Simulation summary

At the r2SCAN level, CaMgOY₂ in P4/mmm shows an unscreened free-electron (Drude) plasma energy of 2.04 eV, an unscreened plasma energy (minimum over polarisation directions) of 1.19 eV, an energy of the lowest plasmon mode of 8.36 eV, an α_s (opaque sample) of 50 %, a daylight transmittance of a 10 nm film of 28 % and an energy width ΔE of the hyperbolic window of 0.00 eV.
At the r2SCAN level, AgZn₃Zr₄ in P4/mmm shows an unscreened free-electron (Drude) plasma energy of 3.09 eV, an unscreened plasma energy (minimum over polarisation directions) of 2.97 eV, an energy of the lowest plasmon mode of 14.16 eV, an α_s (opaque sample) of 45 %, a daylight transmittance of a 10 nm film of 23 % and an energy width ΔE of the hyperbolic window of 0.00 eV.
According to r2SCAN, AlHfIr in Cmcm has an unscreened free-electron (Drude) plasma energy of 4.23 eV, an unscreened plasma energy (minimum over polarisation directions) of 3.92 eV, an energy of the lowest plasmon mode of 19.03 eV, an α_s (opaque sample) of 47 %, a daylight transmittance of a 10 nm film of 31 % and an energy width ΔE of the hyperbolic window of 0.00 eV.
At the r2SCAN level, CaNi₄Si₄Y in P4/mmm shows an unscreened free-electron (Drude) plasma energy of 4.82 eV, an energy of the lowest plasmon mode of 17.28 eV, a plasmonic quality factor −ε_1/ε_2 at 633 nm of 0.37, an α_s (opaque sample) of 40 %, a daylight transmittance of a 10 nm film of 44 % and an energy width ΔE of the hyperbolic window of 0.00 eV.
According to r2SCAN, Au₇Ga in Fm3̄m has an unscreened free-electron (Drude) plasma energy of 6.74 eV, a plasmonic quality factor −ε_1/ε_2 at 633 nm of 1.1, an α_s (opaque sample) of 25 %, a daylight transmittance of a 10 nm film of 37 % and a mean imaginary part of the interband dielectric function from 800 to 2500 nm of 38.
According to r2SCAN, CuSiZr in I4/mmm has an unscreened free-electron (Drude) plasma energy of 4.19 eV, an unscreened plasma energy (minimum over polarisation directions) of 3.99 eV, an energy of the lowest plasmon mode of 17.63 eV, an α_s (opaque sample) of 50 %, a daylight transmittance of a 10 nm film of 23 % and an energy width ΔE of the hyperbolic window of 0.00 eV.
According to r2SCAN, CSnY₃ in Pm3̄m has an unscreened free-electron (Drude) plasma energy of 3.14 eV, an energy of the lowest plasmon mode of 10.20 eV, an onset of interband transitions of 0.61 eV, an α_s (opaque sample) of 56 %, a daylight transmittance of a 10 nm film of 32 % and a mean imaginary part of the interband dielectric function from 800 to 2500 nm of 11.
At the r2SCAN level, Ga₂TiZr in Pmmm shows an unscreened free-electron (Drude) plasma energy of 4.39 eV, an unscreened plasma energy (minimum over polarisation directions) of 3.80 eV, an energy of the lowest plasmon mode of 16.38 eV, an α_s (opaque sample) of 44 %, a daylight transmittance of a 10 nm film of 26 % and an energy width ΔE of the hyperbolic window of 0.00 eV.
According to r2SCAN, CN₃S₃Y₈ in R3̄m has an unscreened free-electron (Drude) plasma energy of 3.34 eV, an unscreened plasma energy (minimum over polarisation directions) of 2.80 eV, an energy of the lowest plasmon mode of 13.04 eV, an α_s (opaque sample) of 61 %, a daylight transmittance of a 10 nm film of 62 % and an energy width ΔE of the hyperbolic window of 0.00 eV.
According to r2SCAN, GeV₇ in Pm3̄ has an unscreened free-electron (Drude) plasma energy of 2.68 eV, an energy of the lowest plasmon mode of 21.41 eV, a plasmonic quality factor −ε_1/ε_2 at 633 nm of 0.10, an α_s (opaque sample) of 35 %, a daylight transmittance of a 10 nm film of 16 % and a mean imaginary part of the interband dielectric function from 800 to 2500 nm of 72.
At the r2SCAN+rVV10 level, AuSr₂Te in Cmcm shows an unscreened free-electron (Drude) plasma energy of 2.92 eV, an unscreened plasma energy (minimum over polarisation directions) of 0.81 eV, an energy of the lowest plasmon mode of 1.41 eV, a width Δ(ħω) of the transparency band above the plasmon of 0.00 eV, an α_s (opaque sample) of 67 % and a daylight transmittance of a 10 nm film of 65 %.
At the r2SCAN level, Hg₂Li₃Mg in P3̄m1 shows an unscreened free-electron (Drude) plasma energy of 6.39 eV, an unscreened plasma energy (minimum over polarisation directions) of 5.29 eV, an energy of the lowest plasmon mode of 7.60 eV, a plasmonic quality factor −ε_1/ε_2 at 633 nm of 1.3, an α_s (opaque sample) of 21 % and a daylight transmittance of a 10 nm film of 27 %.